Calculated properties

Q: What does PET-OMAD-S (machine-learned potential) give for W₂Mo₄RuAg (space group Pmmm, orthorhombic) (remark: without LO-TO splitting)?
A: The highest Γ-point phonon frequency is 244 cm-1.

Task: estimate the r2SCAN meta-GGA result for ErIrGa (space group Pnma, orthorhombic).
Answer: enthalpy of formation -1.0 eV atom⁻¹

Q: What does r2SCAN meta-GGA give for Mg6Se5S (space group P31m)?
A: The enthalpy of formation is -1.5 eV atom⁻¹.

Task: estimate the r2SCAN meta-GGA result for La₂Cu₃Zn₄Ga (space group P4̄m2, tetragonal).
Answer: volume 19 Å3/atom

Q: What does r2SCAN meta-GGA give for Co₃NiCu₈ (space group P3̄m1, trigonal)?
A: The volume is 11 Å3/atom.

Q: What does r²SCAN+rVV10 with HSE06 band edges give for a film of orthorhombic Sb₂Se₃ (101) on cubic BaSnO₃ (100), lattice match 2?
A: The barrier height for holes going from the film to the substrate is 2.04 eV and the barrier height for electrons going from the substrate to the film is 0.798 eV.

Task: estimate the r²SCAN with HSE06 band edges result for a LaRh₃/4H-SiC (0001̄) Schottky junction (remark: this method failed its lab check).
Answer: n-type Schottky barrier height 1.29 eV and p-type Schottky barrier height 1.84 eV

Task: estimate the r2SCAN meta-GGA result for double perovskite Ba₂ZnMoO₆.
Answer: Froehlich coupling parameter of the electron polaron 3.35, electron polaron stabilization energy 228 meV, electron polaron effective mass 3.4 mₑ, valence-band Fröhlich constant 2.90, E_b (hole polaron) 196 meV and average longitudinal optical (LO) phonon energy 65 meV

Q: What does r²SCAN+rVV10 with HSE06 band edges give for F on Se's site in Mg2HgSe3 (space group Cc) (site 4a at 0.37 0.09 0.12, in the growth that favours it most)?
A: The energy of formation for net charge +1 with the electron chemical potential at the VBM is -0.12 eV and the energy of formation for net charge -1 with the electron chemical potential at the VBM is 2.95 eV.

Q: What does r2SCAN meta-GGA give for In7GeIrO8 (space group F-43m)?
A: The maximum longitudinal piezoelectric coefficient e_33* is 0.55 C m⁻², the max. longitudinal piezo coefficient d is 7.0 pC/N, the maximum shear piezoelectric charge constant is 12.1 pC/N, the hydrostatic piezoelectric strain coefficient (magnitude) is 0.0 pC/N, the effective g_33 along the optimum direction is 46.0 mV m/N and the max. coupling kt² is 1.1 %.

Task: estimate the r2SCAN meta-GGA result for Ti2Mo4Ge3C3 (space group C2/c).
Answer: DOS at the Fermi level 0.56 per eV per atom

Task: estimate the PET-OMat-S (machine-learned potential) result for Co₃Ni₂Cu (space group P3m1, trigonal).
Answer: volume 11 Å3/atom

Q: What does r2SCAN meta-GGA give for TiNb3 (space group P4/mmm)?
A: The interband imaginary permittivity ε″ at 3 eV is 18 and the interband imaginary permittivity ε″ at 5 eV is 14.

Q: What does r²SCAN with HSE06 band edges give for the aluminum vacancy in titanite-type CaAlSiO₄F (remark: further charges may be stable)?
A: The number of unpaired electrons per defect of charge +1 is 2, the number of unpaired electrons per defect of charge 0 is 1, the number of unpaired electrons per defect of charge -2 is 1 and the number of unpaired electrons per defect of charge -3 is 0.00.

Q: What does HSE06 hybrid DFT give for Li₂Al₂SeS₃ (space group C2, monoclinic)?
A: The calculated direct band gap is 4.36 eV and the calculated band gap including spin-orbit coupling is 4.33 eV.

Q: What does DD-r²SCANH with spin-orbit coupling give for Mg₂GeSiP₄ (space group I4̄, tetragonal)?
A: The calculated E_gap is 2.3 eV.